With r2SCAN meta-GGA, we obtain for WFe$_{2}$Pt$_{9}$ (P4/mmm) a sizes of spin moments (with spin-orbit coupling, Fe) of 3.55 μB.
With r2SCAN+rVV10, we obtain for Cs6CmS4 (P63mc) a sizes of spin moments (with spin-orbit coupling, Cm) of 6.45 μB.
With r2SCAN+rVV10, we obtain for NpIClF (R3m) a sizes of spin moments (with spin-orbit coupling, Np) of 3.38 μB and a net spin moment (with spin-orbit coupling) of 3.88 μB per formula unit.
Calculations on Ba$_{4}$Fe$_{2}$S$_{4}$I$_{5}$ (I4/m) with r2SCAN+rVV10 yield a sizes of spin moments (with spin-orbit coupling, Fe) of 3.20 μB.
Calculations on Pt$_{2}$NiAl (Cmmm) with r2SCAN meta-GGA yield a sizes of spin moments (with spin-orbit coupling, Ni) of 0.64 μB and a net spin moment (with spin-orbit coupling) of 0.76 μB per formula unit.
Calculations on Tl$_{3}$Mn$_{2}$ZrSe$_{6}$ (C2/m) with r2SCAN+rVV10 yield a sizes of spin moments (with spin-orbit coupling, Mn) of 4.26 μB and a net spin moment (with spin-orbit coupling) of 9.14 μB per formula unit.
With r2SCAN meta-GGA, we obtain for PuOs2 (Fd-3m) a sizes of spin moments (with spin-orbit coupling, Pu) of 4.46 μB, a sizes of spin moments (with spin-orbit coupling, Os) of 0.47 μB and a net spin moment (with spin-orbit coupling) of 3.88 μB per formula unit.
With r2SCAN meta-GGA, we obtain for U$_{6}$Mn (I4/mcm) a sizes of spin moments (with spin-orbit coupling, Mn) of 1.60 μB and a net spin moment (with spin-orbit coupling) of 1.45 μB per formula unit.
Calculations on AcNiPuO6 (P312) with r2SCAN+U yield a sizes of spin moments (with spin-orbit coupling, Ni) of 1.67 μB and a sizes of spin moments (with spin-orbit coupling, Pu) of 1.07 μB.
With r2SCAN meta-GGA, we obtain for Y$_{2}$CoOs$_{3}$ (R$\bar{3}$m) a sizes of spin moments (with spin-orbit coupling, Co) of 1.50 μB and a net spin moment (with spin-orbit coupling) of 1.16 μB per formula unit.
Calculations on CsMgUSe3 (P21/m) with r2SCAN+rVV10 yield a sizes of spin moments (with spin-orbit coupling, U) of 2.53 μB and a net spin moment (with spin-orbit coupling) of 2.89 μB per formula unit.
With r2SCAN meta-GGA, we obtain for Ce$_{3}$Pu$_{2}$TaN$_{6}$ (C2/m) a sizes of spin moments (with spin-orbit coupling, Ce) of 0.06 μB, a sizes of spin moments (with spin-orbit coupling, Pu) of 3.88 μB and a net spin moment (with spin-orbit coupling) of 0.12 μB per formula unit.
With r2SCAN+U, we obtain for NaPuSn2Cl8 (P-1) a sizes of spin moments (with spin-orbit coupling, Pu) of 4.57 μB and a net spin moment (with spin-orbit coupling) of 4.86 μB per formula unit.
With r2SCAN meta-GGA, we obtain for Gd3Mg3TlIn2 (P-62m) a sizes of spin moments (with spin-orbit coupling, Gd) of 7.18 μB.
Calculations on CaFeTa$_{2}$N$_{4}$ (Cmcm) with r2SCAN meta-GGA yield a sizes of spin moments (with spin-orbit coupling, Fe) of 1.85 μB.
With r2SCAN meta-GGA, we obtain for Ce$_{3}$Am$_{2}$O$_{10}$ (C2/m) a sizes of spin moments (with spin-orbit coupling, Am) of 4.43 μB.
Calculations on ScFe$_{4}$Sb$_{12}$ (Im$\bar{3}$) with r2SCAN meta-GGA yield a sizes of spin moments (with spin-orbit coupling, Fe) of 1.40 μB.
With r2SCAN+U, we obtain for HgFeHF6 (P1) a sizes of spin moments (with spin-orbit coupling, Fe) of 4.00 μB.
With r2SCAN meta-GGA, we obtain for K$_{3}$OsO$_{4}$(OH)$_{2}$ (P2$_{1}$/m) a sizes of spin moments (with spin-orbit coupling, Os) of 0.34 μB and a net spin moment (with spin-orbit coupling) of 0.97 μB per formula unit.
Calculations on Ba$_{5}$In$_{2}$Al$_{2}$IrO$_{13}$Cl (P6$_{3}$/mmc) with r2SCAN meta-GGA yield a sizes of spin moments (with spin-orbit coupling, Ir) of 0.79 μB.
Calculations on Ca$_{2}$PaH$_{8}$ (Immm) with r2SCAN meta-GGA yield a sizes of spin moments (with spin-orbit coupling, Pa) of 0.57 μB and a net spin moment (with spin-orbit coupling) of 0.91 μB per formula unit.
With r2SCAN+U, we obtain for NaPuO$_{2}$(CO$_{3}$) (P6$_{3}$/mmc) a sizes of spin moments (with spin-orbit coupling, Pu) of 2.33 μB.
Calculations on MnTiTeO$_{6}$ (P$\bar{3}$1c) with r2SCAN+U yield a sizes of spin moments (with spin-orbit coupling, Mn) of 4.35 μB.
Calculations on Rb$_{2}$TlMo$_{3}$F$_{12}$ (C2/m) with r2SCAN+U yield a sizes of spin moments (with spin-orbit coupling, Mo) of 1.70 μB and a net spin moment (with spin-orbit coupling) of 3.00 μB per formula unit.